Simulation summary

Task: estimate the DFT-r2SCAN result for ZnBeSe2 (Pmn21) (remark: without LO-TO splitting).
Answer: ω_max(Γ) 535 cm⁻¹

Q: What does r²SCAN+rVV10 give for AgMg(110) on a W2C(101) substrate?
A: The interfacial work of separation is 2.63 J m-2, the work of adhesion (capped at twice the metal surface energy) is 2.18 J m-2, the Young's contact angle is 0 ° and the vertical distance across the interface is 2.07 Å.

Task: estimate the DFT-r2SCAN result for tetragonal Y5CuZn4 (P4/mmm, #123).
Answer: heat of formation -0.35 eV/atom

Task: estimate the r²SCAN with HSE06 band edges result for O on N's site in Ga7BN8 (Cm) (site 4b at 0.08 0.28 0.53, in the growth that favours it most) (remark: further charges may be stable).
Answer: E_form (E_F at midgap) -0.85 eV

Q: What does DFT-r2SCAN give for Hf2PtP (P21/m)?
A: The second-order elastic constant C46 is 15.2 GPa.

Task: estimate the DFT-r2SCAN result for orthorhombic ScPd3Ga (Cmcm, #63).
Answer: electronic DOS at the Fermi energy 0.43 per eV per atom

Task: estimate the r²SCAN+rVV10 result for a film of TiN(100) on Sb2Te2Se(0001) (remark: this method failed a lab check: work of separation).
Answer: interfacial work of separation 0.581 J m-2

Task: estimate the r²SCAN+rVV10 with HSE06 band edges result for a K2PtS2(001)/Bi2In4S9(100) stack.
Answer: band offset VBM(K2PtS2) − VBM(Bi2In4S9) 1.96 eV and band offset CBM(K2PtS2) − CBM(Bi2In4S9) 2.06 eV

Task: estimate the r²SCAN+rVV10 result for Cu2Cd2SnSe5 (C2) (no spin).
Answer: ρ 5.75 g/cm³, cohesive energy E_c 3.27 eV/atom and DOS at the Fermi level 0.004 per eV per atom

Q: What does DFT-r2SCAN give for Mg2NiPd (Fm-3m)?
A: The CIELAB lightness L* is 83, the redness (a*) is -1, the CIELAB b* is 7 and the metric chroma C*_ab is 7.

Q: What does r²SCAN+U give for Mn3SnO8 (P63mc)?
A: The hole effective mass in the ab plane is 6.1 m₀ and the hole effective mass along the c axis is 11 m₀.

Task: estimate the DFT-r2SCAN result for orthorhombic Y6Rh2Ge (Immm, #71).
Answer: electronic DOS at the Fermi energy 0.58 per eV per atom

Task: estimate the r²SCAN+rVV10 result for monoclinic Eu2GeSe4 (P2_1, #4).
Answer: bulk modulus B_0 36 GPa

Q: What does MACE-MPA-0 (machine-learned potential) give for tetragonal YCuGa5 (P4/mmm, #123)?
A: The lowest optical phonon frequency at Γ (imaginary shown as negative) is 55.07 cm⁻¹.

Q: What does DD-RSH-CAM give for N on S's site in Cu3NbSe2S2 (Cmm2)?
A: The (+/0) defect level above the top of the valence band is 0.68 eV, the (+/0) defect level below the bottom of the conduction band is 2.10 eV, the (0/−) defect level above the top of the valence band is 1.19 eV and the (0/−) defect level below the bottom of the conduction band is 1.58 eV.

Task: estimate the DFT-r2SCAN result for rhombohedral InGaO3 (R-3, #148).
Answer: (s11 + s12) at T = 0 K 2.51 1/TPa, s13(0 K) -1.05 1/TPa and s33(0 K) 4.31 1/TPa